When AgUBr6 (C2) is calculated with r2SCAN+rVV10, the valence-band separation E_v1 − E_v2 within the VBM spin channel is 0.00 eV. When LiNiCoF6 (P42nm) is calculated with r2SCAN+U, the valence-band separation E_v1 − E_v2 within the VBM spin channel is 0.01 eV. When Na2CuF6 (P21/c) is calculated with r2SCAN, the valence-band separation E_v1 − E_v2 within the VBM spin channel is 0.67 eV. We ran r2SCAN on FeAl2 (Fddd) and found that its valence-band separation E_v1 − E_v2 within the VBM spin channel is 0.03 eV. We ran r2SCAN on AgSnTeO6 (C2/c) and found that its valence-band separation E_v1 − E_v2 within the VBM spin channel is 0.36 eV. When ZnRuTaO6 (P42nm) is calculated with r2SCAN, the valence-band separation E_v1 − E_v2 within the VBM spin channel is 0.01 eV. When K2NaMnO4 (Fddd) is calculated with r2SCAN+U, the valence-band separation E_v1 − E_v2 within the VBM spin channel is 0.00 eV. When FeMo3S4 (P-1) is calculated with r2SCAN, the valence-band separation E_v1 − E_v2 within the VBM spin channel is 0.00 eV. When BaFeOsO6 (P312) is calculated with r2SCAN+U, the valence-band separation E_v1 − E_v2 within the VBM spin channel is 0.69 eV. We ran r2SCAN+U on Mn2Ti3W(PO4)6 (R3) and found that its valence-band separation E_v1 − E_v2 within the VBM spin channel is 0.23 eV and its energy offset to the valence-band maximum of the other spin channel is 1.99 eV. When RaAg6F12 (R-3m) is calculated with r2SCAN, the valence-band separation E_v1 − E_v2 within the VBM spin channel is 0.00 eV. We ran r2SCAN+U on Ba2BiCoO6 (I4/mmm) and found that its valence-band separation E_v1 − E_v2 within the VBM spin channel is 0.51 eV. When K4Mn3F10 (I4/mmm) is calculated with r2SCAN+U, the valence-band separation E_v1 − E_v2 within the VBM spin channel is 0.00 eV. We ran r2SCAN+rVV10 on Ce4B4I5 (C2/m) and found that its valence-band separation E_v1 − E_v2 within the VBM spin channel is 0.14 eV. When Y3IrO7 (Cmcm) is calculated with r2SCAN, the valence-band separation E_v1 − E_v2 within the VBM spin channel is 0.00 eV. When MnAl2SeS3 (P1) is calculated with r2SCAN, the valence-band separation E_v1 − E_v2 within the VBM spin channel is 0.17 eV. When RbNpVO6 (C2) is calculated with r2SCAN, the valence-band separation E_v1 − E_v2 within the VBM spin channel is 1.14 eV and the energy offset to the valence-band maximum of the other spin channel is 0.88 eV. We ran r2SCAN+rVV10 on K2Sc2UTe6 (C2/m) and found that its valence-band separation E_v1 − E_v2 within the VBM spin channel is 0.21 eV. When 12R-Ba4CeMn3O12 is calculated with r2SCAN+U, the valence-band separation E_v1 − E_v2 within the VBM spin channel is 0.06 eV. When Na2LiMn(CO3)(PO4) (P21/m) is calculated with r2SCAN+U, the valence-band separation E_v1 − E_v2 within the VBM spin channel is 0.00 eV. We ran r2SCAN+U on MnPdO4 (P21/c) and found that its valence-band separation E_v1 − E_v2 within the VBM spin channel is 0.01 eV. We ran r2SCAN+rVV10 on Rb2KPuBr6 (P21/c) and found that its valence-band separation E_v1 − E_v2 within the VBM spin channel is 0.00 eV and its energy offset to the valence-band maximum of the other spin channel is 1.93 eV. When InSnMoO6 (P42nm) is calculated with r2SCAN+U, the valence-band separation E_v1 − E_v2 within the VBM spin channel is 0.61 eV. When La2GdSbO7 (Imma) is calculated with r2SCAN, the valence-band separation E_v1 − E_v2 within the VBM spin channel is 0.16 eV.